Calculated properties

Al2Ga3N4Sb (Cm, #8)
functional: MACE-MPA-0 (machine-learned potential)
volume of the conventional unit cell (Z = 2): 275.2 Å³

CuZrTa (I4mm, #107)
functional: PBE
unit cell volume (6 atoms): 105.9 Å³

GaAgSeS (I212121, #24)
functional: vdW-DF-cx
volume of the conventional unit cell: 373.4 Å³
number of atoms in the cell: 16

AlB2N2P (P3m1, #156)
functional: BEEF-vdW
unit cell volume (Z = 2): 115.4 Å³

NiCo2Ir (R-3m, #166)
functional: PET-OMat-S (machine-learned potential)
remark: not the ground state
volume of the unit cell (hexagonal axes): 145.3 Å³
number of formula units Z: 3
volume per atom: 12.11 Å³

lithium hydrogen sulfide (LiSH) (Cc, #9)
functional: r²SCAN+rVV10
unit cell volume: 184.0 Å³
number of formula units Z: 4

ordered Zn0.5Cd0.5S0.5Se0.5 (I212121, #24)
functional: Stillinger-Weber (force field)
cell volume: 379.1 Å³
number of atoms in the cell: 16

PdNiF2 (R-3m, #166)
functional: r²SCAN+U+rVV10
cell volume (hexagonal axes): 167.6 Å³
number of formula units Z: 3

2-manganese tetraphosphide
functional: PBE
conventional cell volume: 146.2 Å³
number of formula units Z: 2

CrAl6Ca4O16 (I-4, #82)
functional: r²SCAN
volume of the unit cell (54 atoms): 799.7 Å³

AuMg3Y4 (P4/mmm, #123)
functional: r²SCAN
unit cell volume: 210.8 Å³
number of atoms in the cell: 8

ZnNa2Br4 (Pmn21, #31)
functional: r²SCAN+rVV10
cell volume (14 atoms): 402.4 Å³